First-principles data

BaSc4O6 [Cmcm, orthorhombic] by r2SCAN => luminous transmittance of a 10 nm thick film 85 %, width of the hyperbolic region 0.22 eV, mean imaginary part of the interband dielectric function from 800 to 2500 nm 8.9
PbNp(PO4)2 [R-3, rhombohedral] by r2SCAN => saturation magnetisation μ_0M_s 0.22 T
CsGa3S5 [P21/c, monoclinic], 600 K by r2SCAN+rVV10 => lattice thermal conductivity along the a axis 0.38 W/m-K, lattice contribution to the b-axis thermal conductivity 0.61 W/m-K, κL along c 0.74 W/m-K
K2Pt(CN)4I2 [P21/c, monoclinic] by HSE06 => calculated Eg 2.30 eV
Mg2ZnBN3 [P63/mmc, hexagonal] by mTASK => directionally averaged hole effective mass (harmonic mean) 0.460 mₑ
HgZrF6 [Fm-3m, cubic] by r2SCAN => modulus of rigidity 14.2 GPa, Young modulus 39.9 GPa, negative ratio of transverse to axial strain 0.41, volumetric mass density 4.23 g/cm³, inverse volume compressibility 71.0 GPa, universal anisotropic index 11
alpha-Be3N2 by r2SCAN => Fröhlich α (electrons) 0.870, e⁻ polaron binding energy 114 meV, effective mass of the electron polaron 0.44 mₑ, hole Fröhlich parameter αh 1.52, hole polaron binding energy 202 meV, m* (hole polaron) 1.6 mₑ
Ta2Ga3 [C2/m] by r2SCAN => unscreened intraband plasma energy 4.29 eV, minimum Drude plasma frequency over polarization directions 3.43 eV, position of the lowest plasmon resonance 18.64 eV, percentage of solar radiation absorbed by an opaque slab 46 %, luminous transmittance of a 10 nm thick film 22 %, width of the hyperbolic region 0.00 eV
ZnTiF6 [R-3, rhombohedral] by RPA@r2SCAN => E_form -3.12 eV atom⁻¹
Pt2Ag2B [P63/mmc, hexagonal] by r2SCAN => volumetric mass density 14.05 g/cm³, energy relative to competing phases 41 meV per atom, cohesive energy per atom 4.79 eV atom⁻¹, density of states at the Fermi energy 0.54 per eV per atom
Tl3Sm2BiSe6 [C2/m, monoclinic] by r2SCAN+rVV10 shifted to the HSE06 gap (remark: 4f levels left out) => calculated absorption threshold measured from the band-gap energy 1.01 eV, direct absorption onset at α = 10 μm⁻¹ 2.58 eV, absorption coefficient at 589 nm from direct transitions 0.15 per μm, theoretical maximum power conversion efficiency of a 0.5 μm thick solar cell from direct absorption 8.7 %
InAlCl6 [C2, monoclinic], 2D form, 3L by rVV10 => surface ionisation energy 7.95 eV
CaMgSi [Pnma, orthorhombic] by r2SCAN+rVV10 => bulk elastic modulus 54 GPa
Al5P4As [Cm, monoclinic], neutral arsenic antisite on the phosphorus site (As_P) (site 1 of 4), 50-atom supercell, referenced to the pure elements by PBEsol => formation energy E_f 0.31 eV
AgCuBr3 [C2/c, monoclinic] by r2SCAN+U+rVV10 => worst-axis ρ0λ 44.4 ×10⁻¹⁶ Ω m²
Hf2B [P-6m2, hexagonal] by r2SCAN => net magnetic moment μ 0.00 μ_B/atom